Simulation summary

- C4H12CaO10 (P-1), N on O's site, site 2i at 0.18 0.52 0.41: r2SCAN+rVV10 with HSE06 band edges (remark: further charges may be stable) ZPL energy for electron capture by the 0 charge state 3.71 eV, relaxation energy for electron capture in charge state 0 1.80 eV, mean phonon energy of the q → q − 1 electron-capture transition with q = 0 128 meV, lower bound on the Huang–Rhys factor S for electron capture in charge state 0 14.1, emission peak energy for radiative electron capture in charge state 0 1.91 eV
- Nb3TeI7 (P3m1, no. 156), oxygen incorporated on the iodine sublattice (OI), Wyckoff position 3d (0.83, 0.17, 0.74): r2SCAN+rVV10 with HSE06 band edges zero-phonon line for hole capture in charge state -1 1.00 eV, reorganization energy for hole capture by the q = -1 defect 0.23 eV, ⟨ħω⟩ (h⁺ capture, initial q = -1) 37 meV, lower-bound Huang-Rhys factor for capture of a hole by the defect with charge -1 6.1, classical barrier for nonradiative hole capture in charge state -1 0.66 eV, PL band maximum ħω_max for radiative capture of a VBM hole in charge state -1 0.77 eV